Computed values

crystal; space group; theory; result
MnRuRhSb; F-43m; r2SCAN; "nearest neighbours (Mn–Rh) 2.70 Å; nearest neighbours (Mn–Ru) 2.70 Å; nearest neighbours (Ru–Sb) 2.70 Å"
calcium tin sulfide (Ca₂SnS); R3̄m, No. 166; r2SCAN+rVV10; "nearest neighbours (Ca–S) 2.80 Å; nearest neighbours (Ca–Sn) 3.29 Å"
molybdenum selenide (Mo₁₅Se₁₉); R3̄c, No. 167; r2SCAN; nearest neighbours (Mo–Se) 2.53 Å
Sr₄PS₂Cl; I4/mmm, No. 139; r2SCAN+rVV10; "nearest neighbours (Sr–P) 2.92 Å; nearest neighbours (Sr–Cl) 3.03 Å; nearest neighbours (Sr–S) 3.03 Å"
HgZnS2; P3m1; r2SCAN; "nearest neighbours (Zn–S) 2.32 Å; nearest neighbours (Hg–S) 2.52 Å"
SiH3Te; P-1; r2SCAN+rVV10; "nearest neighbours (Si–H) 1.48 Å; nearest neighbours (Si–Te) 2.51 Å"
BaCuScTe3; P21/m; r2SCAN+rVV10; "nearest neighbours (Cu–Te) 2.64 Å; nearest neighbours (Sc–Te) 2.88 Å; nearest neighbours (Ba–Te) 3.45 Å"
YbB₄O₇; Pmn2₁, No. 31; r2SCAN; "nearest neighbours (B–O) 1.42 Å; nearest neighbours (Yb–O) 2.45 Å"
Cs₆Au₂ICl₃; C2/m, No. 12; r2SCAN+rVV10; "nearest neighbours (Cs–Cl) 3.41 Å; nearest neighbours (Cs–Au) 3.59 Å; nearest neighbours (Cs–I) 3.72 Å"
YRh6In5; Cmmm; r2SCAN; "nearest neighbours (Rh–In) 2.75 Å; nearest neighbours (Y–Rh) 2.85 Å"
Ni5GeTe2; I4/mmm; r2SCAN+rVV10; "nearest neighbours (Ni–Ge) 2.47 Å; nearest neighbours (Ni–Ni) 2.47 Å; nearest neighbours (Ni–Te) 2.49 Å"
CsAs₂Te; P2₁/m, No. 11; r2SCAN+rVV10; "nearest neighbours (As–As) 2.45 Å; nearest neighbours (As–Te) 2.57 Å; nearest neighbours (Cs–As) 3.66 Å"
nickel titanium telluride (Ni₃TiTe₄); P4̄3m, No. 215; r2SCAN; "nearest neighbours (Ni–Te) 2.53 Å; nearest neighbours (Ti–Te) 2.62 Å"
CsCl-type GdCd; Pm-3m; r2SCAN; nearest neighbours (Gd–Cd) 3.25 Å
ZnSnO3; Pnma; r2SCAN; "nearest neighbours (Zn–O) 2.00 Å; nearest neighbours (Sn–O) 2.03 Å"
Au4Sn3Bi; Cmmm; r2SCAN; "nearest neighbours (Au–Sn) 2.80 Å; nearest neighbours (Au–Bi) 2.94 Å"
LaNiSn2; Cmcm; r2SCAN; "nearest neighbours (Ni–Sn) 2.48 Å; nearest neighbours (La–Sn) 3.41 Å"
praseodymium neodymium nitride (PrNdN₂); R3̄m, No. 166; r2SCAN; "nearest neighbours (Nd–N) 2.58 Å; nearest neighbours (Pr–N) 2.60 Å"
Sr-Ir-Ga compound Sr₂Ir₅Ga₄; Fmmm, No. 69; r2SCAN; "nearest neighbours (Ir–Ga) 2.44 Å; nearest neighbours (Sr–Ga) 3.28 Å"
Sr-Ag-Al compound Sr₂Ag₅Al₅; Amm2, No. 38; r2SCAN; "nearest neighbours (Ag–Al) 2.61 Å; nearest neighbours (Sr–Ag) 3.35 Å; nearest neighbours (Sr–Al) 3.40 Å"
Ag3Mg2PtO6; C2/m; r2SCAN; "nearest neighbours (Pt–O) 2.00 Å; nearest neighbours (Ag–O) 2.05 Å; nearest neighbours (Mg–O) 2.07 Å"
hafnium iridium nitride (Hf₃IrN); Cmcm, No. 63; r2SCAN; "nearest neighbours (Hf–N) 2.27 Å; nearest neighbours (Hf–Ir) 2.74 Å"
strontium magnesium titanium nitride (SrMg₃TiN₄); I4₁/a, No. 88; r2SCAN; "nearest neighbours (Ti–N) 1.93 Å; nearest neighbours (Mg–N) 2.04 Å; nearest neighbours (Sr–N) 2.76 Å"
rubidium platinum osmium oxide (RbPtOsO₆); Imma, No. 74; r2SCAN; "nearest neighbours (Os–O) 1.87 Å; nearest neighbours (Pt–O) 1.96 Å; nearest neighbours (Rb–O) 2.95 Å"